Q: What does DFT (r2SCAN) give for tetragonal palladium monoselenide (PdSe) [P4_2/m] (600 K)?
A: The κL along a in a single 100 nm grain is 3.0 W/m·K, the lattice contribution to the thermal conductivity along b within one grain of size 100 nm is 3.0 W/m·K and the intragrain lattice thermal conductivity along c for a grain size of 100 nm is 2.1 W/m·K.

Q: What does DFT (r2SCAN) give for Ca3BN3 [P4/mmm] (at 300 K)?
A: The κL along a in a single 100 nm grain is 9.7 W/m·K, the lattice contribution to the thermal conductivity along b within one grain of size 100 nm is 9.7 W/m·K and the intragrain lattice thermal conductivity along c for a grain size of 100 nm is 3.9 W/m·K.

Task: estimate the DFT (r2SCAN) result for Tb2TiO5 [Pnma] (at 300 K).
Answer: κL along a in a single 100 nm grain 3.1 W/m·K, lattice contribution to the thermal conductivity along b within one grain of size 100 nm 6.3 W/m·K and intragrain lattice thermal conductivity along c for a grain size of 100 nm 3.3 W/m·K

Q: What does r2SCAN+rVV10 give for trigonal Ca2In2S5 [P-3m1] (600 K)?
A: The κL along a in a single 100 nm grain is 3.8 W/m·K, the lattice contribution to the thermal conductivity along b within one grain of size 100 nm is 3.8 W/m·K and the intragrain lattice thermal conductivity along c for a grain size of 100 nm is 0.65 W/m·K.

Q: What does r2SCAN+U give for monoclinic NaMnSi2O6 [C2/c] (600 K)?
A: The κL along a in a single 100 nm grain is 3.1 W/m·K, the lattice contribution to the thermal conductivity along b within one grain of size 100 nm is 3.2 W/m·K and the intragrain lattice thermal conductivity along c for a grain size of 100 nm is 4.6 W/m·K.

Task: estimate the DFT (r2SCAN) result for Tm(SeO3)F [P21/c] (at 600 K).
Answer: κL along a in a single 100 nm grain 1.7 W/m·K, lattice contribution to the thermal conductivity along b within one grain of size 100 nm 1.3 W/m·K and intragrain lattice thermal conductivity along c for a grain size of 100 nm 1.3 W/m·K

Q: What does r2SCAN+U+rVV10 give for CdCl2-type nickel dichloride (300 K)?
A: The κL along a in a single 100 nm grain is 11 W/m·K, the lattice contribution to the thermal conductivity along b within one grain of size 100 nm is 11 W/m·K and the intragrain lattice thermal conductivity along c for a grain size of 100 nm is 0.88 W/m·K.

Q: What does DFT (r2SCAN) give for BaPdTeO6 [P312] (at 600 K)?
A: The κL along a in a single 100 nm grain is 4.2 W/m·K, the lattice contribution to the thermal conductivity along b within one grain of size 100 nm is 4.2 W/m·K and the intragrain lattice thermal conductivity along c for a grain size of 100 nm is 1.7 W/m·K.

Task: estimate the DFT (r2SCAN) result for Rb2Pd3S4 [Fddd] (at 300 K).
Answer: κL along a in a single 100 nm grain 2.5 W/m·K, lattice contribution to the thermal conductivity along b within one grain of size 100 nm 2.5 W/m·K and intragrain lattice thermal conductivity along c for a grain size of 100 nm 0.25 W/m·K

Q: What does DFT (r2SCAN) give for Mg3BN3 [P63/m] (at 300 K)?
A: The κL along a in a single 100 nm grain is 8.7 W/m·K, the lattice contribution to the thermal conductivity along b within one grain of size 100 nm is 8.7 W/m·K and the intragrain lattice thermal conductivity along c for a grain size of 100 nm is 8.3 W/m·K.

Task: estimate the DFT (r2SCAN) result for rhombohedral Mg2TiSnO6 [R3] (300 K).
Answer: κL along a in a single 100 nm grain 5.7 W/m·K, lattice contribution to the thermal conductivity along b within one grain of size 100 nm 5.7 W/m·K and intragrain lattice thermal conductivity along c for a grain size of 100 nm 5.9 W/m·K

Task: estimate the DFT (r2SCAN) result for AgAlGeS4 [I-4] (at 600 K).
Answer: κL along a in a single 100 nm grain 0.80 W/m·K, lattice contribution to the thermal conductivity along b within one grain of size 100 nm 0.80 W/m·K and intragrain lattice thermal conductivity along c for a grain size of 100 nm 0.92 W/m·K

Task: estimate the DFT (r2SCAN) result for trigonal SrTiTeO6 [P-31c] (300 K).
Answer: κL along a in a single 100 nm grain 5.0 W/m·K, lattice contribution to the thermal conductivity along b within one grain of size 100 nm 5.0 W/m·K and intragrain lattice thermal conductivity along c for a grain size of 100 nm 2.6 W/m·K

Q: What does r2SCAN+rVV10 give for monoclinic BaSrSiS4 [P2_1/m] (300 K)?
A: The κL along a in a single 100 nm grain is 0.49 W/m·K, the lattice contribution to the thermal conductivity along b within one grain of size 100 nm is 0.68 W/m·K and the intragrain lattice thermal conductivity along c for a grain size of 100 nm is 0.63 W/m·K.

Task: estimate the DFT (r2SCAN) result for tetragonal LiSrN [P4_2/mmc] (600 K).
Answer: κL along a in a single 100 nm grain 5.6 W/m·K, lattice contribution to the thermal conductivity along b within one grain of size 100 nm 5.6 W/m·K and intragrain lattice thermal conductivity along c for a grain size of 100 nm 3.0 W/m·K

Task: estimate the DFT (r2SCAN) result for LaPO4 [P21/c] (at 600 K).
Answer: κL along a in a single 100 nm grain 2.1 W/m·K, lattice contribution to the thermal conductivity along b within one grain of size 100 nm 1.6 W/m·K and intragrain lattice thermal conductivity along c for a grain size of 100 nm 1.9 W/m·K

Q: What does DFT (r2SCAN) give for tetragonal InGeNbO6 [P4_2nm] (600 K)?
A: The κL along a in a single 100 nm grain is 4.5 W/m·K, the lattice contribution to the thermal conductivity along b within one grain of size 100 nm is 4.5 W/m·K and the intragrain lattice thermal conductivity along c for a grain size of 100 nm is 4.2 W/m·K.

Task: estimate the DFT (r2SCAN) result for orthorhombic Ca2PN3 [Cmce] (600 K).
Answer: κL along a in a single 100 nm grain 4.2 W/m·K, lattice contribution to the thermal conductivity along b within one grain of size 100 nm 2.6 W/m·K and intragrain lattice thermal conductivity along c for a grain size of 100 nm 3.1 W/m·K

Task: estimate the DFT (r2SCAN) result for PdPtS2 [Pmmm] (at 300 K).
Answer: κL along a in a single 100 nm grain 20 W/m·K, lattice contribution to the thermal conductivity along b within one grain of size 100 nm 26 W/m·K and intragrain lattice thermal conductivity along c for a grain size of 100 nm 18 W/m·K

Task: estimate the DFT (r2SCAN) result for K2ZnSi2O6 [C2221] (at 300 K).
Answer: κL along a in a single 100 nm grain 1.0 W/m·K, lattice contribution to the thermal conductivity along b within one grain of size 100 nm 1.2 W/m·K and intragrain lattice thermal conductivity along c for a grain size of 100 nm 1.8 W/m·K

Task: estimate the DFT (r2SCAN) result for hexagonal La4MnOSe6 [P6_3mc] (300 K).
Answer: κL along a in a single 100 nm grain 0.49 W/m·K, lattice contribution to the thermal conductivity along b within one grain of size 100 nm 0.49 W/m·K and intragrain lattice thermal conductivity along c for a grain size of 100 nm 0.58 W/m·K

Q: What does DFT (r2SCAN) give for orthorhombic BiCu3S4 [Pmn2_1] (300 K) (remark: metallic, and in good metals electrons carry most of the heat; the lattice part leaves out scattering by electrons, so may be too high)?
A: The κL along a in a single 100 nm grain is 1.1 W/m·K, the lattice contribution to the thermal conductivity along b within one grain of size 100 nm is 0.74 W/m·K and the intragrain lattice thermal conductivity along c for a grain size of 100 nm is 1.1 W/m·K.

Task: estimate the DFT (r2SCAN) result for orthorhombic BaSi2B2O8 [Pnma] (600 K).
Answer: κL along a in a single 100 nm grain 1.9 W/m·K, lattice contribution to the thermal conductivity along b within one grain of size 100 nm 3.0 W/m·K and intragrain lattice thermal conductivity along c for a grain size of 100 nm 2.2 W/m·K

Task: estimate the r2SCAN+rVV10 result for monoclinic Ba3Sr2CaTe6 [C2/m] (600 K).
Answer: κL along a in a single 100 nm grain 1.7 W/m·K, lattice contribution to the thermal conductivity along b within one grain of size 100 nm 1.8 W/m·K and intragrain lattice thermal conductivity along c for a grain size of 100 nm 1.8 W/m·K

Q: What does r2SCAN+U give for NaCrGe2O6 pyroxene (300 K)?
A: The κL along a in a single 100 nm grain is 2.8 W/m·K, the lattice contribution to the thermal conductivity along b within one grain of size 100 nm is 3.0 W/m·K and the intragrain lattice thermal conductivity along c for a grain size of 100 nm is 4.7 W/m·K.

Q: What does DFT (r2SCAN) give for monoclinic Ca2RuSbO6 [P2_1/c] (300 K)?
A: The κL along a in a single 100 nm grain is 4.6 W/m·K, the lattice contribution to the thermal conductivity along b within one grain of size 100 nm is 4.7 W/m·K and the intragrain lattice thermal conductivity along c for a grain size of 100 nm is 4.3 W/m·K.

Q: What does DFT (r2SCAN) give for tetragonal MnInAlS4 [I-4] (300 K)?
A: The κL along a in a single 100 nm grain is 3.4 W/m·K, the lattice contribution to the thermal conductivity along b within one grain of size 100 nm is 3.4 W/m·K and the intragrain lattice thermal conductivity along c for a grain size of 100 nm is 3.8 W/m·K.

Task: estimate the DFT (r2SCAN) result for triclinic BaSr2Si3O9 [P-1] (600 K).
Answer: κL along a in a single 100 nm grain 0.94 W/m·K, lattice contribution to the thermal conductivity along b within one grain of size 100 nm 0.93 W/m·K and intragrain lattice thermal conductivity along c for a grain size of 100 nm 0.96 W/m·K

Q: What does DFT (r2SCAN) give for Li2Si2O5 [Pbcn] (at 600 K)?
A: The κL along a in a single 100 nm grain is 3.1 W/m·K, the lattice contribution to the thermal conductivity along b within one grain of size 100 nm is 3.9 W/m·K and the intragrain lattice thermal conductivity along c for a grain size of 100 nm is 3.0 W/m·K.

Q: What does r2SCAN+U give for tetragonal BaYCuCoO5 [P4mm] (600 K)?
A: The κL along a in a single 100 nm grain is 2.8 W/m·K, the lattice contribution to the thermal conductivity along b within one grain of size 100 nm is 2.8 W/m·K and the intragrain lattice thermal conductivity along c for a grain size of 100 nm is 1.1 W/m·K.

Q: What does r2SCAN+rVV10 give for hexagonal ordered In0.25Ga0.75Se [P6_3mc] (600 K)?
A: The κL along a in a single 100 nm grain is 5.1 W/m·K, the lattice contribution to the thermal conductivity along b within one grain of size 100 nm is 5.1 W/m·K and the intragrain lattice thermal conductivity along c for a grain size of 100 nm is 0.23 W/m·K.

Q: What does DFT (r2SCAN) give for LiSmP4O12 [C2/c] (at 300 K)?
A: The κL along a in a single 100 nm grain is 2.3 W/m·K, the lattice contribution to the thermal conductivity along b within one grain of size 100 nm is 2.4 W/m·K and the intragrain lattice thermal conductivity along c for a grain size of 100 nm is 2.0 W/m·K.